RhPt2Cu in P4/mmm, tetragonal by hybrid DFT (HSE06) → theoretical energy band gap 0.00 eV
Fr2OsBr6 in Fm-3m, cubic by hybrid DFT (HSE06) → theoretical energy band gap 1.50 eV
PbSnTe2 in P-1, triclinic, C2/m order by hybrid DFT (HSE06) → theoretical energy band gap 0.63 eV
Pb3CdSnTe5 in R3m, rhombohedral, +0.8% biaxial strain in the (0001) plane by hybrid DFT (HSE06) → theoretical energy band gap 0.82 eV
Mg2B25 in P-4n2, tetragonal by DFT (r2SCAN) → theoretical energy band gap 0.00 eV
Bi3Ru3O11 in Pn-3, cubic by DFT (r2SCAN) → theoretical energy band gap 0.00 eV
GaSnBi2 in Fm-3m, cubic by LDA (VWN) → theoretical energy band gap 0.00 eV
MgSc2Al in Fm-3m, cubic by SG4 → theoretical energy band gap 0.00 eV
La6BiSb5 in C2/m by r2SCAN+rVV10 → theoretical energy band gap 0.00 eV
YPt5As in P4/mmm, tetragonal by LDA (VWN) → theoretical energy band gap 0.00 eV
Ge3SSeTe in Cm, monoclinic by DFT (PBEsol) → theoretical energy band gap 0.25 eV
Pd6NiAu in P4/mmm, tetragonal, spins alternating (001) planes by DFT (PBEsol) → theoretical energy band gap 0.00 eV
lithium nitrate (LiNO3) in R32, rhombohedral by DSH → theoretical energy band gap 7.96 eV
Fe2IrZn in Cmmm, orthorhombic, spins 120° spiral by hybrid DFT (HSE06) → theoretical energy band gap 0.00 eV
Ag3PTe4 in Pmn21, orthorhombic by r2SCAN+rVV10 → theoretical energy band gap 0.17 eV
C4H7N3O5S in Cc, monoclinic by hybrid DFT (HSE06) → theoretical energy band gap 4.80 eV
ZnSc2ZrN4 in I-4, tetragonal by r2SCAN0+SOC → theoretical energy band gap 4.73 eV
Rh5Cd in P4/mmm, tetragonal, +2.4% uniaxial strain along [110] by DFT (PBEsol) → theoretical energy band gap 0.00 eV
CoPt3Ni3, (010) film, about 7 Å thick (on the ordered crystal's own axes), with Ru for the outermost Pt by HSEsol → theoretical energy band gap 0.00 eV
AgCu2PS4 in Pmn21, -1.6% biaxial strain in the (001) plane by GLLB-SC → theoretical energy band gap 2.49 eV
CaSnTe2 in C2/m, monoclinic by hybrid DFT (HSE06) → theoretical energy band gap 0.53 eV
ZnInGa2As3Te in Cmc21, orthorhombic by hybrid DFT (HSE06) → theoretical energy band gap 1.17 eV
SrCuV2O7 in Pnma by r2SCAN+U → theoretical energy band gap 2.18 eV
Ba2Zn2SiGe in P-6m2, hexagonal by mBEEF → theoretical energy band gap 0.00 eV